1. hexagonal Si$_3$N$_4$ (10$\bar{1}$0) contacted by NbSe$_2$ (0001): r2SCAN+rVV10 with HSE06 band edges (remark: this method failed a lab check: a barrier's change between two metals on one substrate) n-type Schottky barrier height 4.82 eV, p-type Schottky barrier height 0.97 eV
2. ZnBeTe2 (Pmn21), interstitial H: HSE06 charge-state transition level (+/-) referenced to the VBM 0.90 eV, charge-state transition level (+/-) under the CBM 1.72 eV
3. cubic Cu$_3$Tb$_3$Sb$_4$ (No. 220): r²SCAN stiffness coefficient c$_{11}$ 159 GPa, stiffness coefficient c$_{12}$ 46.0 GPa, stiffness coefficient c$_{44}$ 55.6 GPa
4. monoclinic NaLiNiPO$_4$F (No. 14): r2SCAN+U energy above the hull (EAH) 0.0 meV/atom, ρ 3.54 g/cm3
5. KAs (001) deposited on FeF$_2$ (110): r2SCAN+rVV10 with HSE06 band edges VBM of the film relative to the substrate 2.26 eV, CBM of the film relative to the substrate -0.101 eV
6. orthorhombic Ti$_5$Co$_6$Ta (No. 65): r²SCAN density of states within about 0.4 eV of the Fermi energy 0.680 states/eV per atom, spin polarisation near the Fermi level 68.86 %, maximum spin magnetic moment on a single atom 1.433 Bohr magnetons
7. orthorhombic CuCa$_2$P (No. 38): r²SCAN bulk modulus B$_0$ 53 GPa
8. HfCuSiAs (P4/nmm): r²SCAN SC transition temperature (mu star = 0.10) 0.00 K, SC transition temperature (mu star = 0.16) 0.00 K
9. MgHgNiF6 (P-31c): r2SCAN+U Curie–Weiss temperature -1.9 K
10. K2ZnNiO4 (P2/c): r²SCAN mean atomic volume 11.9 A^3/atom
11. In2Al5GaTe4S4 (Cm): HSE06+D3 Ga–neighbour distance averaged over the 4 closest atoms 2.467 angstrom, Al–neighbour distance averaged over the 4 closest atoms 2.507 angstrom
12. tetragonal ZnTa$_4$Si (No. 124): r²SCAN (remark: metallic, and in good metals electrons carry most of the heat) Pugh ratio (K/G) 1.63, speed of longitudinal sound waves 5.27 km/s, shear sound velocity 3.06 km/s, average sound velocity 3.39 km/s, Debye temperature 399 K, minimum lattice thermal conductivity κ$_{min}$ 0.99 W/m·K